Crystal  Symmetry  Method  Result
Sr2Au7In2  C2/m  r²SCAN  N_4d(E_F) of Sr in states/(eV·Sr atom) 0.40; N_5d(E_F) of Au in states/(eV·Au atom) 0.069; N_5s(E_F) of In in states/(eV·In atom) 0.089; N_5p(E_F) of In in states/(eV·In atom) 0.48
SmIrIn  P-62m  r²SCAN  N_5d(E_F) of Sm in states/(eV·Sm atom) 0.69; N_5d(E_F) of Ir in states/(eV·Ir atom) 0.53; N_5s(E_F) of In in states/(eV·In atom) 0.049; N_5p(E_F) of In in states/(eV·In atom) 0.65
Ni2AuTe3  P-3m1  r²SCAN  N_3d(E_F) of Ni in states/(eV·Ni atom) 0.31; N_5d(E_F) of Au in states/(eV·Au atom) 0.13; N_5s(E_F) of Te in states/(eV·Te atom) 0.015; N_5p(E_F) of Te in states/(eV·Te atom) 0.32
MnIn2Cr2S6  C2/m  r²SCAN  N_3d(E_F) of Mn in states/(eV·Mn atom) 0.029; N_5s(E_F) of In in states/(eV·In atom) 0.082; N_5p(E_F) of In in states/(eV·In atom) 0.034; N_3d(E_F) of Cr in states/(eV·Cr atom) 0.24; N_3p(E_F) of S in states/(eV·S atom) 0.049
Y2Pd4P3  I-4m2  r²SCAN  N_4d(E_F) of Y in states/(eV·Y atom) 0.38; N_4d(E_F) of Pd in states/(eV·Pd atom) 0.11; N_3p(E_F) of P in states/(eV·P atom) 0.13
ScHf2P2  P4/mbm  r²SCAN  N_3d(E_F) of Sc in states/(eV·Sc atom) 0.56; N_5d(E_F) of Hf in states/(eV·Hf atom) 0.56; N_3p(E_F) of P in states/(eV·P atom) 0.056
EuBiSb  Cmcm  r2SCAN+rVV10  N_5d(E_F) of Eu in states/(eV·Eu atom) 0.21; N_4f(E_F) of Eu in states/(eV·Eu atom) 0.45; N_6s(E_F) of Bi in states/(eV·Bi atom) 0.034; N_6p(E_F) of Bi in states/(eV·Bi atom) 0.34; N_5s(E_F) of Sb in states/(eV·Sb atom) 0.014; N_5p(E_F) of Sb in states/(eV·Sb atom) 0.21
AgSb2TeSe3  R-3m  r2SCAN+rVV10  N_4d(E_F) of Ag in states/(eV·Ag atom) 0.13; N_5s(E_F) of Sb in states/(eV·Sb atom) 0.25; N_5p(E_F) of Sb in states/(eV·Sb atom) 0.033; N_5s(E_F) of Te in states/(eV·Te atom) 0.006; N_5p(E_F) of Te in states/(eV·Te atom) 0.77; N_4p(E_F) of Se in states/(eV·Se atom) 0.47